triclinic Mo2O2BrCl7 (P1, triclinic) was studied in r²SCAN+D3(BJ), where its unit cell volume (12 atoms) equals 285.1 Å³ and its volume per atom equals 23.76 Å³.

orthorhombic RbCuO2 (Cmcm, orthorhombic) was studied in r²SCAN+rVV10, where its unit cell volume (16 atoms) equals 302.2 Å³.

hexagonal HfAl2 (P6/mmm, hexagonal) was studied in PW91, where its volume of the unit cell (Z = 1) equals 53.32 Å³ and its volume per atom equals 17.77 Å³.

Within PBE+D3(BJ), calcite-type zinc carbonate is found to have a cell volume V (hexagonal axes) of 286.8 Å³, a number of formula units Z of 6 and a volume per atom of 9.559 Å³.

trigonal PtAl5 (P-3m1, trigonal) was studied in GGA-PBEsol, where its volume of the unit cell (6 atoms) equals 94.60 Å³.

tetragonal Zn2BeWN4 (I-4, tetragonal) was studied in r²SCAN, where its unit cell volume equals 175.0 Å³ and its number of formula units Z equals 2.

Ba3Mg4Zn2Sb6 (P31m) was studied in GGA-PBEsol, where its volume of the conventional unit cell equals 456.5 Å³, its number of atoms in the cell equals 15 and its volume per atom equals 30.43 Å³.

orthorhombic CsYNb2O7 (Amm2, orthorhombic) was studied in r²SCAN, where its volume of the conventional unit cell equals 342.1 Å³ and its number of formula units Z equals 2.

Within GGA-PBE, monoclinic GaAl5PSb3As2 (Pm, monoclinic) is found to have a conventional cell volume (12 atoms) of 314.8 Å³.

ilmenite sodium niobate was studied in r²SCAN, where its volume of the unit cell (hexagonal axes, Z = 6) equals 384.1 Å³.

Within SevenNet-l3i5 (machine-learned potential), tetragonal Y4PtNi3 (I4/mmm, tetragonal) is found to have a conventional cell volume (Z = 4) of 647.8 Å³.

Hf2CuNi5 (Pmm2) was studied in GGA-PBEsol, where its volume of the conventional unit cell (Z = 1) equals 101.8 Å³.

WNb2ReS8 (P-6m2) was studied in optB88-vdW, where its cell volume (12 atoms) equals 228.9 Å³.

AgInRuH6 (P312) was studied in optB88-vdW, where its volume of the unit cell equals 92.29 Å³ and its number of atoms in the cell equals 9.

Within r²SCAN+rVV10, CaAl2Si2-type BaCd2As2 (P-3m1, trigonal) is found to have a volume of the unit cell (5 atoms) of 136.1 Å³.

Within rVV10, orthorhombic YNiAl2 (Cmcm, orthorhombic) is found to have a conventional cell volume of 288.0 Å³, a number of formula units Z of 4 and a volume per atom of 18.00 Å³.